- Mg2YLa6 (Fmmm, no. 69): DFT-r2SCAN mean Bader atomic volume of lanthanum 36.2 Å³, mean Bader atomic volume of yttrium 34.8 Å³, mean Bader atomic volume of magnesium 30.8 Å³
- ZnNi4Y2P3 (P-4m2, no. 115): DFT-r2SCAN mean Bader atomic volume of yttrium 14.0 Å³, mean Bader atomic volume of nickel 12.6 Å³, mean Bader atomic volume of zinc 12.7 Å³, mean Bader atomic volume of phosphorus 17.2 Å³
- Zn3Ag2Rh (Cmmm, no. 65): DFT-r2SCAN mean Bader atomic volume of rhodium 17.1 Å³, mean Bader atomic volume of silver 17.3 Å³, mean Bader atomic volume of zinc 12.3 Å³
- Cu9CaSr2 (R-3m, no. 166): DFT-r2SCAN mean Bader atomic volume of strontium 17.9 Å³, mean Bader atomic volume of calcium 13.6 Å³, mean Bader atomic volume of copper 16.9 Å³